Calculated properties

Within GGA-PBEsol, HfZr2RuN4 (I4/mmm) is found to have a cell volume V of 180.1 Å³ and a number of formula units Z of 2.

Within HSE06, SrCo2Ge2 (I4/mmm, No. 139) is found to have a volume of the conventional unit cell (10 atoms) of 172.2 Å³ and a volume per atom of 17.22 Å³.

Within r²SCAN, CsRu2Sb2 (I4/mmm) is found to have a unit-cell volume of 283.6 Å³ and a number of formula units Z of 2.

Within SevenNet-l3i5 (machine-learned potential), AuInSnO4 (Pmc21) is found to have a unit cell volume (14 atoms) of 195.2 Å³.

Within PET-OMat-S (machine-learned potential), Y2Sc2Si2N (I4/mmm) is found to have a unit cell volume of 277.3 Å³ and a number of formula units Z of 2.

Within GGA-PBEsol, Zr4CN3 (R-3m, No. 166) is found to have a unit-cell volume (hexagonal axes, 24 atoms) of 289.0 Å³ and a volume per atom of 12.04 Å³.

Within r²SCAN, Na2In4ICl5 (C2/m, No. 12) is found to have a cell volume V of 714.9 Å³, a number of formula units Z of 2 and a volume per atom of 29.79 Å³.

Within PET-OMat-S+D3(BJ) (machine-learned potential), BaCu2S2 (I4/mmm, No. 139) is found to have a unit cell volume of 184.5 Å³ and a number of atoms in the cell of 10.

CsSrPrBr6 (P-31c, No. 163) was studied in r2SCAN+rVV10, where its conventional cell volume (18 atoms) equals 768.4 Å³.

Within rev-vdW-DF2, SbB2N3 (C2/m, No. 12) is found to have a unit cell volume of 298.8 Å³ and a number of formula units Z of 4.

Within GGA-PBEsol, Ti3Zn2O (P4_132, No. 213) is found to have a unit cell volume of 307.2 Å³ and a number of formula units Z of 4.

Within LDA, CaSnF2I2 (P4mm, No. 99) is found to have a cell volume of 138.4 Å³ and a number of atoms in the cell of 6.

Within TM, VMn2Sn (P4/mmm, No. 123) (remark: doubtful) is found to have a cell volume V of 56.60 Å³ and a number of formula units Z of 1.

MnFePd3Ni3 (C2/m, No. 12) was studied in HSE06 (remark: doubtful: the cell isn't fully relaxed), where its unit cell volume (Z = 2) equals 220.9 Å³ and its volume per atom equals 13.81 Å³.

Ni was studied in HSEsol, where its unit cell volume equals 41.44 Å³ and its number of atoms in the cell equals 4.

Within HSE06, Ru3Co2Al5 (P4/mmm) is found to have a cell volume V (Z = 1) of 124.2 Å³.

Within LDA, AuCuF6 (R-3) is found to have a cell volume (hexagonal axes, Z = 3) of 302.4 Å³.

Within r²SCAN, TiPt8 (I4/mmm, No. 139) is found to have a volume of the conventional unit cell (18 atoms) of 272.7 Å³.

MgHf2Nb3N6 (C2/m, No. 12) was studied in r²SCAN, where its conventional cell volume (24 atoms) equals 262.1 Å³.

Within MACE-MPA-0 (machine-learned potential), Y6OsO12 (R-3, No. 148) is found to have a cell volume V (hexagonal axes, Z = 3) of 791.1 Å³.

Within r²SCAN, K2Mo9S11 (R-3c) is found to have a volume of the unit cell (hexagonal axes) of 2721 Å³, a number of formula units Z of 6 and a volume per atom of 20.61 Å³.

antifluorite Li2Se was studied in vdW-DF-cx, where its cell volume equals 218.6 Å³ and its number of formula units Z equals 4.

Within r2SCAN-L, Hf4IrAu (P4/mmm) is found to have a unit cell volume (6 atoms) of 117.7 Å³.

Within SevenNet-0 (machine-learned potential), ZrGe (P63/mmc) (remark: doubtful: it relaxed to a cell whose proportions differ from the given one's by over 8%) is found to have a unit-cell volume of 83.41 Å³ and a number of atoms in the cell of 4.